MoVTaC2 (R3m) by AM05 → volume 11.2 Å³ per atom
ordered Zr0.25Ti0.75O2 (I-42m) by rigid-ion Morse (force field) → volume 11.3 Å³ per atom